compound; symmetry; theory; result
LiLaGe2; #62; r²SCAN; resistivity times mean free path along worst axis 73.7 ×10⁻¹⁶ Ω m²
Ta2O3(SO3)2; #14; HSE06; "theoretical least direct gap 4.01 eV; theoretical band gap with spin-orbit coupling 3.88 eV; theoretical least direct gap with spin-orbit coupling 3.93 eV"